First-principles data

r2SCAN with HSE06 band edges gives interstitial O (O_i) in triclinic Y2MoO3(SeO3)3 in P-1, no. 2 (remark: further charges may be stable) a relaxation energy (electron capture at charge +1) of 1.36 eV, a mean phonon energy (electron capture at charge +1) of 70 meV and a lower bound on the Huang Rhys factor (electron capture at charge +1) of 19.5. r2SCAN with HSE06 band edges gives Ti on Al's site in YAlF6 in Fm-3m a relaxation energy (hole capture at charge 0) of 1.71 eV, a mean phonon energy (hole capture at charge 0) of 78 meV, a lower bound on the Huang Rhys factor (hole capture at charge 0) of 21.8 and an emission width at 300 K (hole capture at charge 0) of 0.90 eV.